Simulation summary

Q: What does DFT (r2SCAN) give for Cs2PtF6 (Fm-3m)?
A: The me* is 2.63 m₀.

Q: What does DFT-LDA give for C6H5NO3 (P2_1/m) (at 4 GPa)?
A: The me* is 1.56 m₀.

Q: What does DFT-LDA give for C6H9TlF3NO (P2_1/c) (remark: doubtful)?
A: The me* is 5.49 m₀.

Q: What does DFT (PBEsol) give for Rb3TaS2Se2 (Fmm2)?
A: The me* is 1.03 m₀.

Task: estimate the BLYP result for Mg2Hg3Zn2S7 (R3m).
Answer: me* 0.12 m₀

Task: estimate the DFT (r2SCAN) result for Rb2BeH4 (Pnma).
Answer: me* 0.79 m₀

Q: What does DFT (r2SCAN) give for Be2Am2GeO7 (P-421m)?
A: The me* is 12.00 m₀.

Q: What does DFT-LDA give for ZnAlSbTe (R3m)?
A: The me* is 0.09 m₀.

Task: estimate the r2SCAN+U result for MgCr2O6 (C2/m).
Answer: me* 6.40 m₀

Task: estimate the DFT (r2SCAN) result for Rb2Pt(CO3)2 (C2/m).
Answer: me* 0.91 m₀

Task: estimate the r2SCAN+U result for BaCoWO6 (C2).
Answer: me* 15.00 m₀

Task: estimate the DFT (r2SCAN) result for Rb5RuO4F2 (Amm2).
Answer: me* 18.00 m₀

Q: What does DFT (r2SCAN) give for RbAsO2 (Pbcm)?
A: The me* is 2.70 m₀.

Q: What does DFT (r2SCAN) give for BaZrV2O8 (C2/m)?
A: The me* is 1.20 m₀.

Q: What does DFT-LDA give for POF (P2_1) (+1.2% uniaxial strain along [001])?
A: The me* is 1.33 m₀.

Task: estimate the rVV10 result for urea (CH4N2O) (P-42_1m) (at 1 GPa).
Answer: me* 0.74 m₀

Q: What does r2SCAN+rVV10 give for C15H15BrO3 (P21)?
A: The me* is 9.50 m₀.

Task: estimate the DFT (r2SCAN) result for Ca3Ga2Sn2SiO12 (I4_1/acd).
Answer: me* 0.38 m₀

Task: estimate the hybrid DFT (HSE06) result for AlVCl4I2 (C2/m) (remark: doubtful).
Answer: me* 5.40 m₀

Q: What does DFT (PBEsol) give for In2AlGaS2TeSe (Pm)?
A: The me* is 0.31 m₀.

Q: What does rVV10 give for C7H6N4S3 (P-1) (remark: doubtful: the cell isn't fully relaxed)?
A: The me* is 2.47 m₀.

Task: estimate the rev-vdW-DF2 result for InHS (P-1).
Answer: me* 0.30 m₀

Task: estimate the PBEsol+D3 result for Zn3Te2Cl2 (I213).
Answer: me* 0.49 m₀

Task: estimate the DFT-LDA result for SrCaPb2TeSeS2 (Pm).
Answer: me* 0.22 m₀